First-principles data

With DFT (PBEsol), we obtain for calcite-type zinc(II) carbonate a conventional cell volume (hexagonal axes) of 279.3 Å³ and a number of atoms in the cell of 30.

Calculations on CaMg3Te4O12 (space group P-1) with DFT (r2SCAN) yield a conventional cell volume (Z = 1) of 257.4 Å³.

With AM05, we obtain for Pt2B (space group P6_3/mmc) a conventional cell volume (6 atoms) of 74.93 Å³.

With DFT (r2SCAN), we obtain for zirconium(IV) telluride (space group P-3m1) a conventional cell volume (3 atoms) of 97.35 Å³ and a volume per atom of 32.45 Å³.

Calculations on A-type neodymia with PET-OMat-S (machine-learned potential) yield a conventional cell volume of 78.36 Å³, a number of formula units Z of 1 and a volume per atom of 15.67 Å³.

Calculations on Al6AsP2Sb3 (space group P31m) with DFT (PBEsol) yield a conventional cell volume of 300.5 Å³ and a number of atoms in the cell of 12.

With DFT (r2SCAN), we obtain for PdIrLi3 (space group R-3m) a conventional cell volume (hexagonal axes, 30 atoms) of 407.4 Å³.

Calculations on C6H6Cl2N4O2 (space group P-1) with r2SCAN+rVV10 yield a conventional cell volume (Z = 4) of 911.2 Å³.

Calculations on nickel disilicide (space group Fm-3m) with GFN1-xTB (tight binding) yield a conventional cell volume of 179.6 Å³ and a number of formula units Z of 4.

Calculations on LiCo6P4 (space group P-6m2) with PET-OMAD-S (machine-learned potential) yield a conventional cell volume (11 atoms) of 119.0 Å³ and a volume per atom of 10.82 Å³.

With r2SCAN+U+rVV10, we obtain for VBaLiCl6 (space group P312) a conventional cell volume (9 atoms) of 236.4 Å³.

With PET-OMAD-S (machine-learned potential), we obtain for platinum digermanide (space group Pnnm) a conventional cell volume (6 atoms) of 104.5 Å³.